Computed values

- low-temperature Ir₂LaSi₂, (1 0 3) facet: r2SCAN meta-GGA surface energy σ 1.56 J/m²